First-principles data

MgZr2Se4 (space group P2/m, no. 10) was studied in r2SCAN, where its Vzz(Mg) equals -0.87 ×10²¹ V/m², its EFG asymmetry parameter η at the Mg site equals 0.28, its size of the Mg NMR quadrupolar coupling CQ equals 4.16 MHz and its highest pure quadrupole resonance frequency of magnesium equals 1.23 MHz. Within mBJ, Na2O (space group Fm-3m) is found to have a calculated band gap of 5.2 eV. Within r²SCAN+rVV10, amorphous Hf0.58La0.23Si0.14Al0.05O1.86 (remark: a learned potential made the glass) is found to have a ρ of 7.36 g cm⁻³. Within r2SCAN, Ni on Ge's site in amorphous GeO2 (mean over sites, Fermi level at the valence band's top, against fcc Ni and Ge) (remark: the same calculation in HSE06 failed its lab check; a learned potential made the glass) is found to have a defect formation enthalpy in charge state +1 of 4.43 eV, a defect formation enthalpy in charge state 0 of 4.59 eV, a defect formation enthalpy in charge state -1 of 6.20 eV and a defect formation enthalpy in charge state -2 of 10.03 eV. VCo2Ir (space group P4/mmm, no. 123) was studied in r2SCAN, where its bare conduction-electron plasma energy Ep equals 4.54 eV, its minimum unscreened plasma energy over polarizations equals 4.47 eV, its absorptance averaged over the solar spectrum in the opaque limit equals 33 %, its visible light transmission (VLT) through a 10 nm film equals 8 %, its width of the energy range where the principal components of Re ε differ in sign equals 0.00 eV and its average interband dielectric loss factor ε″ over the 800–2500 nm band equals 54. InBiS4 (space group P2/c) was studied in HISS, where its effective mass of electrons equals 0.27 m₀. Within r²SCAN shifted to the HSE06 gap, Na2Pd(SeO4)2 (space group P-1, no. 2) is found to have a direct optical absorption onset E_onset at 1 μm⁻¹ of 4.03 eV, a calculated optical absorption onset relative to Eg of 0.25 eV, an α_direct at λ = 589 nm of 0.00 per μm and a theoretical maximum power conversion efficiency of a 0.5 μm thick solar cell from direct absorption of 0.1 %. BaNiF6 (barium hexafluoronickelate(IV)) (space group R-3m, no. 166) (-1% [1-100] uniaxial strain) was studied in PBEsol, where its strain energy equals 0.278 meV atom⁻¹ and its applied uniaxial stress (σ > 0 for tension) equals -0.691 GPa.